1. Pr3BiO6 (space group R-3): r2SCAN shifted to the HSE06 gap ordinary index n_o at 589 nm (E ⊥ c) 2.17, c-axis refractive index at 589 nm 2.15